Laboratory data

Researchers measured NpCl3 (hexagonal, P63/m, Z = 2) and found that its cell volume is 202.8 Å³, or 25.35 Å³ per atom.